## TaGeSi (space group Cm)
DFT-PBE results
conventional cell volume: 282.4 Å³
number of formula units Z: 6

## KAgF₃ (space group Pnma)
DFT-PBE results
conventional cell volume: 338.6 Å³
number of atoms in the cell: 20
volume per atom: 16.93 Å³